DFT results

formula  space group  theory  result
SrRuSi3  I4mm  r2SCAN  phonon-induced electrical resistivity parallel to the basal plane at room temperature 28.28 μΩ cm; c-axis resistivity due to electron-phonon scattering at room temperature 40.00 μΩ cm; electron-phonon coupling constant λ 0.519; electronic mean free path at room temperature 5.384 nm
Fe3BaGe2  P6_3/mmc, #194  r2SCAN  5d-projected local density of states at the Fermi level per eV per barium atom 0.67; 3d-projected local density of states at the Fermi level per eV per iron atom 0.76; 4s-projected local density of states at the Fermi level per eV per germanium atom 0.025; 4p-projected local density of states at the Fermi level per eV per germanium atom 0.30
C2H9N4O4P  Cc  r²SCAN+rVV10  B/G 2.26; compressional wave velocity 4.08 km/s; shear sound velocity 2.15 km/s; Debye-averaged speed of sound 2.41 km/s; Debye temperature 348 K; minimum lattice thermal conductivity κ_min 1.1 W/m·K
Ag3LaS3  R-3, #148  r2SCAN  low-frequency dielectric constant 15.0